DFT results

N-type carriers in Al3CuP2Se2 [No. 115] was studied in HSE06+SOC, where its Seebeck coefficient at 600 K (doping 1e+18 per cm³) equals -558 μV/K, its Seebeck coefficient at 600 K (doping 1e+19 per cm³) equals -361 μV/K, its Seebeck coefficient at 600 K (doping 1e+20 per cm³) equals -178 μV/K and its Seebeck coefficient at 600 K (doping 1e+21 per cm³) equals -55 μV/K. Within HSE06, Ag2CrF8 [No. 2] is found to have an electronic permittivity of 4.20, a refractive index of 2.05, a birefringence of 0.678, a reflectance below the gap of 0.119 and an electronic polarisability of 17.2 Å³ per formula unit. Within HSE06, n-type carriers in CuSnTm [No. 194] is found to have a Seebeck coefficient at 600 K (doping 1e+18 per cm³) of -4 μV/K, a Seebeck coefficient at 600 K (doping 1e+19 per cm³) of -4 μV/K, a Seebeck coefficient at 600 K (doping 1e+20 per cm³) of -4 μV/K and a Seebeck coefficient at 600 K (doping 1e+21 per cm³) of -4 μV/K. Within r2SCAN+U shifted to the HSE06 gap, Co6F7O5 [No. 1] is found to have a theoretical onset above band gap of 0.22 eV, an onset of direct absorption at 10 per μm of 1.99 eV, a direct absorption at 589 nm of 23 per μm and an efficiency of an ideal solar cell 0.5 μm thick by direct absorption of 20.8 %. Hf3Sn [No. 139] was studied in r2SCAN, where its energy of formation equals -0.3 eV per atom. Within r2SCAN+SOC, CrMnPt14 [No. 123] is found to have an orbital moments (spins along c, Cr) of 0.088 μB and an orbital moments (spins along [110], Cr) of 0.111 μB. N2NbSc [No. 12] (no spin) was studied in r2SCAN, where its energy of formation equals -1.7 eV per atom. Within r2SCAN, the (001) surface of Ca2LaTi3N6 [Pmmn] is found to have a surface energy of 1.1 J/m². Ca2Rh3IrAs4 [P-4m2] was studied in r2SCAN, where its bulk modulus equals 134 GPa. Within r2SCAN, AuNbRu2 [No. 123] is found to have a resistivity times mean free path along worst axis of 13.2 ×10⁻¹⁶ Ω m². Within r2SCAN, Cs3H8Hg2K [No. 164] is found to have an energy above hull of 20 meV/atom, a cohesive energy of 1.79 eV/atom, a density of 4.42 g/cm³ and a formation energy with spin-orbit coupling of -0.205 eV/atom. Within HSE06+D3, TlW2SbSe6 [Pc] is found to have a theoretical band gap of 1.0 eV. Within HISS, CaScCu2Ga2 [P-3m1] is found to have a bulk modulus of 67 GPa. Within r2SCAN, PtZn4Zr5 [No. 123] is found to have a states at the Fermi level of 0.59 per eV per atom. C4Hf2Mo3N4Ta2Zr [No. 12] was studied in PBEsol, where its energy of formation equals -0.8 eV per atom. Within r2SCAN+rVV10, the (11-23) surface of Cd4TeS3 [R3m] is found to have a surface energy of 0.6 J/m². MgN4Sc2Ta [No. 10] was studied in r2SCAN, where its interband ε2 (3 eV) equals 5.7 and its interband ε2 (5 eV) equals 4.5. Within r2SCAN, Cu3NbSSe3 [No. 160] is found to have an electron mass (in the ab plane) of 1.1 m_e and an electron mass (along c) of 1.3 m_e. Within HSE06+SOC, holes in B4HfIr3 [No. 176] is found to have a Seebeck coefficient at 300 K (doping 1e+18 per cm³) of 8 μV/K, a Seebeck coefficient at 300 K (doping 1e+19 per cm³) of 8 μV/K, a Seebeck coefficient at 300 K (doping 1e+20 per cm³) of 8 μV/K and a Seebeck coefficient at 300 K (doping 1e+21 per cm³) of 1 μV/K. AlNbO4 [No. 13] was studied in r2SCAN, where its electrons per atom (filled shells, Al 3p) equals 0.6, its band centre from the valence band top (filled shells, Al 3p) equals -4.01 eV, its electrons per atom (filled shells, Nb 4d) equals 2.5, its band centre from the valence band top (filled shells, Nb 4d) equals -3.80 eV, its electrons per atom (filled shells, O 2p) equals 5.0 and its band centre from the valence band top (filled shells, O 2p) equals -2.52 eV. FeP4 [No. 20] was studied in r2SCAN, where its bulk over shear modulus equals 1.12, its longitudinal sound speed equals 8.71 km/s, its transverse sound speed equals 5.57 km/s, its mean sound speed equals 6.12 km/s, its Debye temperature equals 754 K and its minimum lattice thermal conductivity equals 1.9 W/(m K). Within r2SCAN with HSE06 band edges, the Ag self-interstitial in Ag3AsS4 [No. 31] (remark: further charges may be stable) is found to have a zero phonon line (hole capture at charge -1) of 1.13 eV, a relaxation energy (hole capture at charge -1) of 0.31 eV, a mean phonon energy (hole capture at charge -1) of 19 meV, a lower bound on the Huang Rhys factor (hole capture at charge -1) of 15.9, a classical barrier to nonradiative capture (hole capture at charge -1) of 0.54 eV and an emission peak if radiative (hole capture at charge -1) of 0.82 eV. Within r2SCAN, CoIrVW [No. 47] is found to have a permittivity at 633 nm (ε1) of 1.8 and a permittivity at 633 nm (ε2) of 39. Within HSE06, Au2BaBiSb(100) [No. 129] (4.9 Å film) (remark: doubtful: it includes the strain energy of another functional's geometry) is found to have a surface energy of 0.5 J/m².